Q: What does PBEsol+DMFT give for MnZnGe (I4/mmm)?
A: The max. long-lived d moment (PM state) is 2.409 μ_B and the highest instantaneous on-site magnetic moment of the d electrons is 2.857 μ_B.

Task: estimate the LDA result for SiSe2 (I-42d).
Answer: calculated band gap Eg 2.33 eV
In experiments on SiSe2 (phase not stated), the band gap is 2.4 eV.

Q: What does r2SCAN give for the (001) surface plane of Sr2Pd2In (C2/c) (terminated by half a layer of In, with Sr beneath)?
A: The avg. surface energy γs is 0.86 J m-2 and the isotropic part of the mean tensile surface stress is 1.0 N/m.

Task: estimate the r2SCAN+U result for Yb2CoRuO6 (P-1).
Answer: m(Yb) 0.68 μ_B, m(Co) -2.51 μ_B and m(Ru) 1.36 μ_B

Task: estimate the r2SCAN + spin-orbit coupling result for mobile electrons in CaCu2Si2 (I4/mmm) (remark: The undoped crystal's own electrons and holes change the coefficient by 10 μV/K or more up to 10²¹ per cm³ at 300 K, up to 10²¹ at 600 K and up to 10²¹ at 900 K, and the second set's often at heavier doping and lower temperature too. Those values, of which some even have their sign reversed, hang on the overlap, and on giving electrons and holes the same relaxation time. r2SCAN can close a real gap).
Answer: thermopower at 900 K for a doping level of 1e+18 cm⁻³ 4 μV K⁻¹, thermopower at 900 K for a doping level of 1e+19 cm⁻³ 4 μV K⁻¹, thermopower at 900 K for a doping level of 1e+20 cm⁻³ 4 μV K⁻¹ and thermopower at 900 K for a doping level of 1e+21 cm⁻³ 5 μV K⁻¹

Task: estimate the PBEsol+DMFT result for PrPd2In (Fm-3m) (same cell size and shape as PrAg2In).
Answer: max. long-lived d moment (PM state) 0.009 μ_B, highest instantaneous on-site magnetic moment of the d electrons 0.716 μ_B and quasiparticle mass enhancement 1/Z 1.010

Task: estimate the r2SCAN+U+rVV10 result for V2O3F3 (Cm).
Answer: stiffness matrix element C11 241 GPa, stiffness matrix element C12 10.3 GPa, stiffness matrix element C13 100 GPa, stiffness matrix element C22 43.2 GPa, stiffness matrix element C23 11.4 GPa and stiffness matrix element C33 224 GPa

Task: estimate the r2SCAN+rVV10 result for P4/mmm TiAlN2(001) [rock salt (100)] on P63/mmc YCuO2(11-22), fit 3 (remark: this method failed a lab check: work of separation).
Answer: work of separation 1.68 J m-2

Q: What does HSE06 give for CaS3 (Aea2) (remark: without LO-TO splitting)?
A: The highest optical phonon frequency at Γ is 524 cm^-1.

Q: What does r2SCAN give for LiMgMn2Ge2 (P4mm)?
A: The bulk modulus K is 55 GPa.

Task: estimate the r2SCAN result for Mg2TcGa3 (R-3m).
Answer: avg. Im ε_inter for λ from 800 to 2500 nm 20

Q: What does r2SCAN give for La2SnS5 (Pbam) (at 600 K)?
A: The third-order anharmonic force in classically sampled thermal configurations as a percent of the harmonic force is 24, the percentage of the inverse lifetime of heat-carrying phonons due to four-phonon collisions is 16 and the off-diagonal contribution to lattice thermal conductivity in percent is 22.

Q: What does r2SCAN shifted to the HSE06 gap give for K3AsO3Se (P2_1/m)?
A: The refractive index (589 nm, 47° from c) is 1.72, the nb(589 nm) is 1.73 and the real part of the refractive index at 589 nm with the electric field 33° off the a axis is 1.89.

Q: What does r2SCAN give for ScHf3Zr3N8 (R-3m)?
A: The real part of the dielectric function at 633 nm is 0.58 and the dielectric loss factor ε″ at 633 nm wavelength is 3.1.

Q: What does r2SCAN and HSE06 give for BaBiRuO6 (P312)?
A: The highest polar LO phonon frequency is 648 cm^-1.

Q: What does r2SCAN+rVV10 give for GeTa2Te4 (P21/c)?
A: The average QTAIM charge of Ge is -0.24 e, the average QTAIM charge of Ta is 1.18 e and the average QTAIM charge of Te is -0.53 e.